crystal & space group & case & method & near-Fermi-level density of states (DOS, window half-width ≈ 0.4 eV) [states/eV per atom] \\
\hline
Ti2GaN & P63/mmc & point defect Ge(Ga), sublattice concentration 1/8 & r2SCAN & 0.419 \\
Sr2Zn4GaSn3 & P-4m2 & point defect In(Sn) (4-fold site), sublattice concentration 1/12 & HSE06 & 0.221 \\
Ba2Mn2FeCoP4 & C222 & - & PBEsol+SOC & 0.811 \\
Rh2AlIn & P-3m1 & - & r²SCAN-L & 0.417 \\